First-principles data

formula & symmetry & case & method & remark & result & measured \\
\hline
zirconia & No. 137 & - & r2SCAN & - & thermal expansion coefficient along the a axis at room temperature 9.0 ppm/°C; linear thermal expansion coefficient αb at room temperature 9.0 ppm/°C; linear thermal expansion coefficient along the c axis at room temperature 14.0 ppm/°C & linear thermal expansion coefficient 10 10⁻⁶/K (tetragonal (Y-TZP), ceramic, yttria-stabilised), linear thermal expansion coefficient 11.4 10⁻⁶/K (tetragonal, along c, yttria-stabilised) \\
AgMg2AlTe4 & I-42m & Al vacancy & r²SCAN+rVV10 with HSE06 band edges & - & (−1/0) acceptor level above the valence band 1.05 eV; (−1/0) acceptor level below the conduction band 1.62 eV; (−3/−2) triple acceptor level above the valence band 1.94 eV; (−3/−2) triple acceptor level below the conduction band 0.73 eV & - \\
InGa₂Te₃ & No. 12 & - & HSE06 & - & calculated direct band gap 1.89 eV; bandgap calculated with spin–orbit coupling (SOC) 1.77 eV; crystal density 4.99 g/cm3; energy relative to competing phases 17 meV per atom & - \\
Sc3N & P-3m1 & - & r2SCAN & - & total magnetic moment per atom 0.00 μ_B/atom & - \\
ScVGe & P4/nmm & - & r2SCAN & - & nearest-neighbour V–Ge distance 2.60 Å; nearest-neighbour Sc–Ge distance 2.76 Å & - \\
film of Li(110) (Im-3m) on Mg₂V₂O₇(001) (P-1) & - & - & r²SCAN+rVV10 with HSE06 band edges & this method failed a lab check: a barrier's change between two metals on one substrate & barrier height ΦBn 0.30 eV; barrier height ΦBp 3.92 eV & - \\
LiNb₂O₅ & No. 63 & - & r2SCAN & - & crystal density 4.52 g/cm3; energy relative to competing phases 50 meV per atom; E_coh per atom 6.33 eV per atom; Fermi-level density of states 0.14 per eV per atom & - \\
C₁₄H₃₂N₂O₈P₂ & No. 2 & - & r²SCAN+rVV10 & - & K/G 1.99; longitudinal sound velocity vL 3.78 km s⁻¹; transverse sound velocity 2.08 km s⁻¹; Debye velocity 2.32 km s⁻¹; Debye characteristic temperature 335 K; lower limit of lattice thermal conductivity 1.0 W m⁻¹ K⁻¹ & - \\
Na₃CaCe₂S₆ & No. 12 & - & r2SCAN & - & volume 23.8 Å³ per atom & - \\
Sr3Y2BiCu3FeO12 & Amm2 & - & r²SCAN+U & - & Bader volume averaged over Sr sites 16.4 Å^3; Bader volume averaged over Y sites 11.8 Å^3; Bader volume averaged over Bi sites 20.1 Å^3; Bader volume averaged over Cu sites 9.5 Å^3; Bader volume averaged over Fe sites 8.1 Å^3; Bader volume averaged over O sites 13.1 Å^3 & - \\
LiZnBeAlO4 & I-4 & - & r²SCAN+rVV10 & - & total magnetic moment per atom 0.00 μ_B/atom & - \\
RbZn₄(BO₃)₃ & No. 13 & p-type carriers & r²SCAN+SOC & - & thermoelectric power (TEP) at 900 K with doping of 1e+18 per cubic centimetre 792 μV/K; thermoelectric power (TEP) at 900 K with doping of 1e+19 per cubic centimetre 594 μV/K; thermoelectric power (TEP) at 900 K with doping of 1e+20 per cubic centimetre 395 μV/K; thermoelectric power (TEP) at 900 K with doping of 1e+21 per cubic centimetre 190 μV/K & - \\